Computed values

crystal & symmetry & system & method & cubic anharmonic force as a percentage of the harmonic force at classical thermal displacements & percentage share of four-phonon interactions in the scattering of heat-conducting phonons & percentage of lattice thermal conductivity from wave-like tunnelling \\
\hline
tetragonal Bi$_2$ClErO$_4$ & No. 123 & at 600 K & r²SCAN & 21 & 12 & 11 \\
monoclinic BiO$_7$Sr$_4$ & No. 4 & at 300 K & r²SCAN & 17 & 9 & 30 \\
stibivanite-2M (O$_5$Sb$_2$V) & - & at 600 K & r2SCAN+U & 22 & 28 & 27 \\
Na2CdTeS & P3m1 & at 300 K & r2SCAN+rVV10 & 28 & 12 & 11 \\